First-principles data

When CaSnB [No. 187] is calculated with r²SCAN, the energy above hull is 533 meV/atom, the cohesive energy is 3.92 eV/atom, the states at Fermi level is 0.31 per eV per atom, the unenhanced Sommerfeld coefficient is 2.19 mJ/(mol K²), the density is 4.67 g/cm³ and the formation energy with spin-orbit coupling is -0.077 eV/atom.
We ran r²SCAN on TiVWCr [F-43m] and found that its energy above hull is 100 meV/atom, its cohesive energy is 5.14 eV/atom, its states at Fermi level is 0.88 per eV per atom, its unenhanced Sommerfeld coefficient is 8.28 mJ/(mol K²), its density is 9.70 g/cm³ and its formation energy with spin-orbit coupling is 0.064 eV/atom.